DFT results

With r²SCAN+rVV10, corrected for spin-orbit coupling, we obtain for RbAg₂SbS₄ (P3₂21, No. 154) a ΔH_f of -0.48 eV/atom.
Calculations on HfNb₂C₃ (P3̄m1, No. 164) with r²SCAN yield a ΔH_f of -0.80 eV/atom.
Calculations on PtAuBi (F4̄3m, No. 216) with r²SCAN yield a ΔH_f of -0.09 eV/atom.
Calculations on CaNiCuSi₂ (I4̄m2, No. 119) with SOGGA11 yield a ΔH_f of -0.51 eV/atom.